interface of In₀.₅Al₀.₅P grown on (001) In₀.₅Ga₀.₅P by DFT-r2SCAN => valence band lineup (In₀.₅Al₀.₅P measured from In₀.₅Ga₀.₅P) -0.23 eV, conduction band lineup (In₀.₅Al₀.₅P measured from In₀.₅Ga₀.₅P) 0.32 eV